DFT results

Task: estimate the r2SCAN result for Al$_{6}$F$_{21}$NaRb$_{2}$ [C2, monoclinic].
Answer: largest electrons' part of the Pockels coefficient 0.06 pm/V

Q: What does r2SCAN give for Ba$_{3}$In$_{4}$O$_{9}$ [R32, rhombohedral]?
A: The largest electrons' part of the Pockels coefficient is 0.09 pm/V.

Q: What does r2SCAN give for O$_{7}$Sc$_{3}$V [C222$_{1}$, orthorhombic]?
A: The largest electrons' part of the Pockels coefficient is 0.33 pm/V.